Simulation summary

Q: What does r²SCAN+rVV10 shifted to the HSE06 gap give for Tl2Mg2US6 [C2/m]?
A: The refractive index at long wavelengths is 2.59, the electronic permittivity is 6.69, the refractive index at 589 nm is 2.88, the birefringence at long wavelengths is 0.130, the birefringence at 589 nm is 0.177 and the onset of direct absorption at 1 per μm is 2.35 eV.

Task: estimate the DFT-r2SCAN result for KCaHF2 [P4/mmm].
Answer: electron density of states mass 1.5 m_e, effective density of conduction states at 300 K 4.4e+19 per cm³, distance to the next conduction band 1.75 eV, hole mass 1.4 m_e, hole density of states mass 3.5 m_e and effective density of valence states at 300 K 1.7e+20 per cm³

Q: What does DFT-r2SCAN give for TiV2O6 [P42/mnm]?
A: The volume is 10 Å³/atom.

Q: What does DFT-r2SCAN give for Sc3As2S [P-3m1]?
A: The resistivity at 300 K (a) is 19 μΩ cm and the resistivity at 300 K (c) is 19 μΩ cm.

Task: estimate the DFT-r2SCAN result for V4PtB4 [Immm].
Answer: density 8.37 g/cm³, cohesive energy 6.25 eV/atom and states at Fermi level 0.604 per eV per atom

Task: estimate the r²SCAN+rVV10 result for InSnBi [R3m].
Answer: shear modulus 14.6 GPa, Young's modulus 38.2 GPa, Poisson ratio 0.31, density 7.95 g/cm³, hydrostatic bulk modulus 33.0 GPa and universal anisotropy index 0.62

Task: estimate the DFT-r2SCAN result for LaRh2IrAl4 [R-3m].
Answer: volume 18 Å³/atom

Task: estimate the OFR2 result for TaMn2Si [Fm-3m] (remark: doubtful: it includes the strain energy of another functional's geometry).
Answer: formation energy -0.4 eV/atom

Task: estimate the DFT-r2SCAN result for Ag6As2O6SeS [R3].
Answer: volume 18 Å³/atom

Q: What does r²SCAN+U give for Ba2TiO3F [P4/nmm]?
A: The mean Bader basin volume (Ba) is 23.6 Å³, the mean Bader basin volume (Ti) is 8.4 Å³, the mean Bader basin volume (O) is 13.9 Å³ and the mean Bader basin volume (F) is 15.9 Å³.

Task: estimate the DFT-r2SCAN result for LaV2Si2C [P4/mmm].
Answer: density of states within about 0.2 eV of the Fermi level 0.581 states/eV per atom, shear modulus (Hill average) 113.0 GPa, Young's modulus (Hill average) 272.4 GPa, elastic constant C11 331.1 GPa, elastic constant C12 84.94 GPa and elastic constant C13 76.59 GPa

Task: estimate the DFT-r2SCAN result for Sr3Al3Si2 [Cmcm].
Answer: colour CIELAB (L*) 72, colour CIELAB (a*) 0.00, colour CIELAB (b*) -3 and colour CIELAB (C*) 3

Q: What does DFT-PBEsol give for Mg2ZnS2Te [Cmc21]?
A: The highest zone-centre vibration of the computed cell is 335.6 cm⁻¹.

Task: estimate the DFT-r2SCAN result for Ba4Sr5Zn2 [P2/m].
Answer: log moment slope with log volume 0.21 and hydrostatic bulk modulus 11.5 GPa

Q: What does DFT-r2SCAN give for YCu3Ge2 [Cmcm]?
A: The formation energy is -0.4 eV/atom.

Q: What does DFT-r2SCAN give for ullmannite-type IrSbS (at 300 K)?
A: The lattice thermal conductivity is 23 W/(m K), the isotopically pure lattice thermal conductivity is 23 W/(m K), the lattice thermal conductivity in 100 nm grains is 9.2 W/(m K), the lattice thermal diffusivity is 11 mm²/s, the isochoric heat capacity is 2.01 MJ/(m³ K) and the heat capacity weighted anharmonic linewidth percent of frequency is 0.24.

Task: estimate the DFT-r2SCAN result for Ca5As3H [P63/mcm].
Answer: theoretical least direct gap 0.96 eV

Task: estimate the r²SCAN with HSE06 band edges result for a Ge_S center in Mg2GeS4 [Pnma] (site 8d at 0.17 0.52 0.25).
Answer: transition level above valence band (+3/+2) 0.85 eV, transition level below conduction band (+3/+2) 2.65 eV, transition level above valence band (+2/+1) 1.39 eV, transition level below conduction band (+2/+1) 2.11 eV, transition level above valence band (+1/0) 1.90 eV and transition level below conduction band (+1/0) 1.59 eV

Q: What does r²SCAN+rVV10 give for PuSe2I2 [P-1]?
A: The hole mass (at 13° from [1−10]) is 4.5 m_e, the hole mass (at 13° from [10−1]) is 14 m_e and the hole mass (at 3° from [111]) is 29 m_e.

Task: estimate the r²SCAN + spin-orbit coupling result for CB electrons in C10H26IKN2O6 [P-1].
Answer: highest power factor over relaxation time (300 K) 8.4 ×10¹⁰ W/(m K² s), highest power factor over relaxation time (600 K) 12 ×10¹⁰ W/(m K² s) and highest power factor over relaxation time (900 K) 12 ×10¹⁰ W/(m K² s)

Task: estimate the HSE06 + spin-orbit coupling result for GaAs/AlAs0.9375Sb0.0625, pseudomorphic on GaAs(110).
Answer: electron barrier from the first layer into the second 0.060 eV, hole barrier from the first layer into the second 0.401 eV, theoretical first layer's gap 1.304 eV and theoretical second layer's gap 1.765 eV

Q: What does MS-PBEl give for Ba2CuZn [R3m]?
A: The density of states within about 0.2 eV of the Fermi level is 0.842 states/eV per atom and the mean Fermi velocity is 3.844 10⁵ m/s.

Q: What does r²SCAN+rVV10 give for Rb2SbBr6 [Fm-3m]?
A: The band centre from the Fermi level (filled shells, Br 4p) is -2.54 eV.

Q: What does DFT-PBEsol give for Cu2CaGeS4 [I-42m] (remark: without LO-TO splitting)?
A: The highest zone-center phonon frequency is 387 cm-1.

Q: What does r²SCAN+rVV10 give for a (001)-oriented surface of LuOBr [P4/nmm] (Br-terminated, with Lu beneath)?
A: The outer atoms move out from slab middle (Br) is 0.02 Å.

Q: What does r²SCAN with HSE06 band edges give for a Ni3Al contact on Si(100) (remark: this method failed its lab check)?
A: The electron barrier is 0.48 eV and the hole barrier is 0.64 eV.

Task: estimate the PBEsol+DMFT result for W2V2STe7 [P3m1] (-1% biaxial strain in the (0001) plane).
Answer: largest lasting moment of a d shell in the paramagnet 0.784 μB, largest instantaneous moment of a d shell 2.019 μB and mass enhancement of the quasiparticles 1.714

Task: estimate the DFT-r2SCAN result for a (321)-oriented surface of Ru3RhSi4 [Im-3m].
Answer: surface energy 1.3 J/m2

Task: estimate the DFT-r2SCAN result for Sr6MgAg2 [Immm].
Answer: electrons per atom (filled shells, Ag 4d) 9.9 and band centre from the Fermi level (filled shells, Ag 4d) -4.99 eV

Q: What does DFT-r2SCAN give for ScMgIr4 [F-43m]?
A: The states at Fermi level with spin-orbit coupling is 0.98 per eV per atom and the cohesive energy with spin-orbit coupling is 5.77 eV/atom.

Q: What does DFT-HSE06 give for In6AsSb5 [Pmmm]?
A: The density of states within about 0.4 eV of the Fermi level is 0.407 states/eV per atom.

Task: estimate the DFT-HSE06 result for LiTi2O4 [P2/m].
Answer: theoretical band gap 0.0 eV